## Ni₃PtMn₂ (No. 123)
r2SCAN meta-GGA results
remark: another spin order may be lower
net magnetic moment: 9.85 μB/formula unit

## Pt₂ThSi (No. 63)
r2SCAN meta-GGA results
total spin moment per formula unit: 0.00 μB

## ZrInSbO₆ (No. 14)
r²SCAN+rVV10 results
total magnetic moment per formula unit: 0.00 μB

## SnRu₂MnSc₂ (No. 12)
HISS results
remark: another spin order may be lower
net moment per formula unit: 3.03 μB

## Al5AsO9 (Cmc21)
r2SCAN meta-GGA results
total spin moment per formula unit: 0.00 μB

## TiFe₂BaO₆ (No. 160)
r²SCAN+U results
remark: the magnetic order is undecided
net magnetic moment per f.u.: 2.5 Bohr magnetons

## SnAu₂Pa (No. 139)
r2SCAN meta-GGA results
total magnetic moment per formula unit: 0.00 μB

## RhNaCsH₅ (No. 28)
r2SCAN meta-GGA results
net magnetic moment per f.u.: 0.00 Bohr magnetons